Q: What does r²SCAN give for Hf<sub>3</sub>RuZn<sub>2</sub> [P4/mmm, #123]?
A: The σ<sub>abs</sub>/V for a small spherical nanoparticle in water at λ = 400–700 nm is 13 μm²/μm³ and the σ<sub>abs</sub>/V for a small spherical nanoparticle in water at λ = 700–1350 nm is 3.4 μm²/μm³.

Q: What does r²SCAN give for Rh<sub>3</sub>PtZn<sub>4</sub> [R-3m, #166]?
A: The σ<sub>abs</sub>/V for a small spherical nanoparticle in water at λ = 400–700 nm is 19 μm²/μm³ and the σ<sub>abs</sub>/V for a small spherical nanoparticle in water at λ = 700–1350 nm is 7.3 μm²/μm³.